Calculated properties

glassy Si₀.₇Al₀.₁₈B₀.₁₂O₁.₂₃₃N₀.₄₁₁; r²SCAN+rVV10 (remark: a learned potential made the glass); density 2.515 g/cm³; Young's modulus 107 GPa; mean coordination of the cations 3.89; mean bond length 1.662 Å; formation energy -2.40 eV/atom
Tl₂Zn₃TcF₁₂ [R-3m, #166]; r2SCAN; electron density of states mass 8.7 m_e; effective density of conduction states at 300 K 6.4e+20 per cm³; distance to the next conduction band of its spin 0.05 eV; distance to the conduction bottom of the other spin 1.16 eV; hole mass 21 m_e; hole density of states mass 19 m_e
antifluorite Ag2Te [Fm-3m]; the RPA on formation and cohesion (on r²SCAN's orbitals); formation energy by the RPA -0.03 eV per atom; cohesive energy by the RPA 2.60 eV per atom [expt.: Ag2Te (P21/c): cohesive energy = 2.82 eV per atom (heats of formation); Ag2Te (orthorhombic): formation enthalpy = -36 kJ/mol (298 K)]
Cu₂CdCl₄ [P-42m, #111]; AMSET without the carriers' screening of phonons (r²SCAN's bands fitted to HSE06's, with spin-orbit coupling); mobility of electrons at 900 K by AMSET 6 cm²/(V s); peak power factor with electrons at 900 K by AMSET 2.0 μW/(cm K²); Seebeck coefficient with 10¹⁹ electrons per cm³ at 900 K by AMSET -325 μV/K; peak figure of merit with electrons at 900 K for an assumed lattice 0.16; mobility of electrons at 900 K by AMSET along the second-best axis 6 cm²/(V s); rate at which polar phonons scatter electrons in the pure crystal at 900 K 607.3 per ps